Calculated properties

h-gallium telluride, +2.4% uniaxial strain along [1-100]; r2SCAN+D3(BJ); frequency of the lowest Γ-point optical mode (negative values denote imaginary frequencies): 15.59 cm⁻¹
Na₂CuRhCl₆ in R3, No. 146; PBEsol; frequency of the lowest Γ-point optical mode (negative values denote imaginary frequencies): 65.93 cm⁻¹
magnesium metastannate in P2₁/m, No. 11, -2.4% uniaxial strain along [010]; optB88-vdW; frequency of the lowest Γ-point optical mode (negative values denote imaginary frequencies): 85.79 cm⁻¹
PtPd6Cu in Fm-3m; SevenNet-l3i5 (machine-learned potential); frequency of the lowest Γ-point optical mode (negative values denote imaginary frequencies): 74.08 cm⁻¹
AcLuS₃ in Cmcm, No. 63; HSE06; frequency of the lowest Γ-point optical mode (negative values denote imaginary frequencies): 52.75 cm⁻¹
Pd₂Ni in I4/mmm, No. 139, +1% uniaxial strain along [001]; r2SCAN (remark: doubtful: the result may have an error that comes from the set-up or the analysis); frequency of the lowest Γ-point optical mode (negative values denote imaginary frequencies): -55.50 cm⁻¹
Zr₂NbSnS₈ in P2/m, No. 10; rVV10; frequency of the lowest Γ-point optical mode (negative values denote imaginary frequencies): 43.58 cm⁻¹
bismuth arsenate in I4₁/a, No. 88, -1.5% biaxial strain in the (110) plane, other dimensions held; r2SCAN; frequency of the lowest Γ-point optical mode (negative values denote imaginary frequencies): 84.04 cm⁻¹; mean electronic dielectric constant ε∞: 4.942; polarization-averaged long-wavelength refractive index: 2.223; vs experimental value: unstrained BiAsO4 (tetrarooseveltite, scheelite type, I41/a): refractive index 2.2 (at 589 nm, mean index)
TaGaAl₂ in I4/mmm, No. 139; PBEsol; frequency of the lowest Γ-point optical mode (negative values denote imaginary frequencies): 111.5 cm⁻¹; basal-plane resistivity due to electron-phonon scattering at 300 K: 21.23 μΩ·cm; ρph(300 K) along c: 25.85 μΩ·cm; EPC constant λ: 0.133; electron mean free path at 300 K: 28.55 nm
TlSbTeO6 in P312; LDA; frequency of the lowest Γ-point optical mode (negative values denote imaginary frequencies): 53.79 cm⁻¹
1T-hafnium diselenide in P3̄m1, No. 164, at 2 GPa; r2SCAN+D3(BJ); frequency of the lowest Γ-point optical mode (negative values denote imaginary frequencies): 110.9 cm⁻¹
YNi₄Al in Cmmm, No. 65; PBEsol; frequency of the lowest Γ-point optical mode (negative values denote imaginary frequencies): 116.3 cm⁻¹
RbCsSc₂Te₄ in P6̄m2, No. 187; r2SCAN; frequency of the lowest Γ-point optical mode (negative values denote imaginary frequencies): 31.36 cm⁻¹; mean electronic dielectric constant ε∞: 6.905; polarization-averaged long-wavelength refractive index: 2.628
CsGaPH in P3m1; PBEsol; frequency of the lowest Γ-point optical mode (negative values denote imaginary frequencies): 72.49 cm⁻¹; mean electronic dielectric constant ε∞: 7.283; polarization-averaged long-wavelength refractive index: 2.699
BeCd₃Te₃S in Cm, No. 8, on the lattice of BeZn3Te3S; r2SCAN; frequency of the lowest Γ-point optical mode (negative values denote imaginary frequencies): 17.45 cm⁻¹; mean electronic dielectric constant ε∞: 7.371; polarization-averaged long-wavelength refractive index: 2.715
ZnSnCl6 in R-3, on the lattice of CdSnCl6; SevenNet-l3i5 (machine-learned potential); frequency of the lowest Γ-point optical mode (negative values denote imaginary frequencies): -51.31 cm⁻¹
ScSb2Se2S2Br in C2/m, -1% uniaxial strain along [010]; r2SCAN+D3(BJ); frequency of the lowest Γ-point optical mode (negative values denote imaginary frequencies): 41.78 cm⁻¹
MgCu2S2 in P-3m1; r2SCAN; frequency of the lowest Γ-point optical mode (negative values denote imaginary frequencies): 106.5 cm⁻¹
Hg6S3Se2Te in P3m1; PBEsol; frequency of the lowest Γ-point optical mode (negative values denote imaginary frequencies): 13.83 cm⁻¹
Ca2SnF8 in C2/m; HSE06; frequency of the lowest Γ-point optical mode (negative values denote imaginary frequencies): 101.1 cm⁻¹
InGa₂NAs₂ in Imm2, No. 44, +1.12% shear strain between [100] and [001]; r2SCAN; frequency of the lowest Γ-point optical mode (negative values denote imaginary frequencies): 62.98 cm⁻¹
HfTiGeSi₃ in C2, No. 5; PET-OMat-S (machine-learned potential); frequency of the lowest Γ-point optical mode (negative values denote imaginary frequencies): 125.8 cm⁻¹
BeZnS₂ in Pmc2₁, No. 26; r2SCAN; frequency of the lowest Γ-point optical mode (negative values denote imaginary frequencies): 83.17 cm⁻¹; orientation-averaged phonon thermal conductivity at 300 K: 22.69 W/(m K); average lattice thermal conductivity of the isotopically pure crystal at 300 K: 24.13 W/(m K)
AgSeO₄ in P1̄, No. 2; r2SCAN; frequency of the lowest Γ-point optical mode (negative values denote imaginary frequencies): 59.79 cm⁻¹